Calculated properties

[r²SCAN] NaLi6Cu6 (Immm): E_p,mid/E_p,max of the three principal plasma energies = 0.98, α_sol (flat surface) = 24 %, localised surface plasmon Q factor (−ε_1/ε_2) for 1064 nm light = 1.89, reflectance (1064 nm) = 83 %, reflectance difference between polarizations at 1064 nm = 15 points
[r²SCAN] NbGe2 (P6222): E_p,mid/E_p,max of the three principal plasma energies = 0.88, α_sol (flat surface) = 45 %, visible light transmittance of a film 200 nm thick = 0.00 %, localised surface plasmon Q factor (−ε_1/ε_2) for 555 nm light = 0.00, reflectance (555 nm) = 58 %, reflectance difference between polarizations at 555 nm = 5 points
[r2SCAN+rVV10] Sc4AsTe3 (Cmmm): E_p,mid/E_p,max of the three principal plasma energies = 0.91, α_sol (flat surface) = 60 %, localised surface plasmon Q factor (−ε_1/ε_2) for 800 nm light = 0.00, reflectance (800 nm) = 34 %, reflectance difference between polarizations at 800 nm = 6 points
[r2SCAN+rVV10] In2BiAs (P-4m2) (remark: only rough, in a semimetal): E_p,mid/E_p,max of the three principal plasma energies = 1